r2SCAN+U run on SrNi2(PO4)2·2H2O in C2/m finished: nearest neighbours (H–O) = 0.97 Å, nearest neighbours (P–O) = 1.52 Å, nearest neighbours (Ni–O) = 2.04 Å, nearest neighbours (Sr–O) = 2.62 Å
GGA-PBEsol run on ZnPbAs2 in I-42d finished: formation energy = 0.01 eV per atom
r2SCAN+rVV10 run on cubic Ge (110) on top of cubic PbTiO3 (100), lattice match 3 finished: work of separation = 0.806 J/m², shortest distance across = 1.91 Å, interface dipole = 0.454 eV
rev-vdW-DF2 run on ordered HfS0.5Se1.5 in P3m1 finished: mean electron effective mass = 0.45 electron masses
revPBE+D3 run on Ca2InNbO6 in P21/c (remark: of the electrons alone, at long wavelengths) finished: refractive index = 2.18, birefringence = 0.0329
r2SCAN+rVV10 run on ZrMoS2Te2 in P-6m2 finished: density of states within about 0.2 eV of the Fermi level = 0.554 states/eV per atom
r²SCAN run on CuCd2GaSe4 in Pmn21, neutral Cu vacancy, Cu-rich finished: formation energy = 0.50 eV
r2SCAN+rVV10 run on LaMgInBi3 in P21/m finished: mean Bader basin volume (La) = 25.3 Å³, mean Bader basin volume (Mg) = 8.2 Å³, mean Bader basin volume (In) = 26.5 Å³, mean Bader basin volume (Bi) = 42.0 Å³
r²SCAN run on MnSn2 in I4/mcm finished: spin moment of Mn = 3.58 μB [experiment: ordered moment = 2.33 μB (tetragonal, for Mn, 4.2 K)]
PBEsol+D3(BJ) run on Zn2SiO4 in I-42d, under 9 GPa finished: mean electronic relative permittivity = 3.434, long-wavelength refractive index (mean over directions) = 1.853, birefringence (extraordinary less ordinary index) = -0.021 [experiment: Zn2SiO4 (willemite) at ambient pressure: refractive index = 1.691 (natural mineral); Zn2SiO4 (willemite, R-3) at ambient pressure: size of the birefringence = 0.03 (at 589 nm)]
r2SCAN+U+rVV10 run on KPbCoCl5 in C2/c finished: Curie Weiss temperature = -2.7 K
r²SCAN run on Ba4InGe in P-1 finished: spin polarisation at Fermi level = 92 %